TiMnRu2 in P4/mmm, No. 123, ruthenium-99 Mössbauer spectra by r2SCAN meta-GGA => isomer shift (IS) at the Ru site relative to Ru metal -0.08 mm/s, electric quadrupole interaction parameter eQV_zz for ruthenium 0.10 mm/s, EFG Vzz (Ru) 1.32 ×10²¹ V/m², ruthenium electric field gradient (EFG) asymmetry parameter 0.90
Y6RuRh5 in Cmmm, No. 65, ruthenium-99 Mössbauer spectra by r2SCAN meta-GGA => isomer shift (IS) at the Ru site relative to Ru metal -0.20 mm/s, electric quadrupole interaction parameter eQV_zz for ruthenium 0.03 mm/s
SrCu3Ru4O12 in Im-3, 99Ru Mössbauer spectrum by r2SCAN meta-GGA => isomer shift (IS) at the Ru site relative to Ru metal -0.36 mm/s, electric quadrupole interaction parameter eQV_zz for ruthenium 0.02 mm/s, EFG Vzz (Ru) 0.24 ×10²¹ V/m², ruthenium electric field gradient (EFG) asymmetry parameter 0.00
Ni2RuRh in Cm, No. 8, ruthenium-99 Mössbauer spectra by r2SCAN meta-GGA => isomer shift (IS) at the Ru site relative to Ru metal 0.04 mm/s, electric quadrupole interaction parameter eQV_zz for ruthenium 0.15 mm/s, EFG Vzz (Ru) 1.87 ×10²¹ V/m², ruthenium electric field gradient (EFG) asymmetry parameter 0.13
BaRu2Si2 in Fddd, 99Ru Mössbauer spectrum by r2SCAN meta-GGA => isomer shift (IS) at the Ru site relative to Ru metal -0.25 mm/s, electric quadrupole interaction parameter eQV_zz for ruthenium 0.55 mm/s, EFG Vzz (Ru) 7.07 ×10²¹ V/m², ruthenium electric field gradient (EFG) asymmetry parameter 0.51
V14MoRu in P4/mmm, 99Ru Mössbauer spectrum by r2SCAN meta-GGA => isomer shift (IS) at the Ru site relative to Ru metal 0.26 mm/s, electric quadrupole interaction parameter eQV_zz for ruthenium -0.05 mm/s, EFG Vzz (Ru) -0.63 ×10²¹ V/m², ruthenium electric field gradient (EFG) asymmetry parameter 0.00
Y3Ru2Zn4 in C2/m, No. 12, ruthenium-99 Mössbauer spectra by r2SCAN meta-GGA => isomer shift (IS) at the Ru site relative to Ru metal -0.27 mm/s, electric quadrupole interaction parameter eQV_zz for ruthenium 0.51 mm/s, EFG Vzz (Ru) 6.55 ×10²¹ V/m², ruthenium electric field gradient (EFG) asymmetry parameter 0.09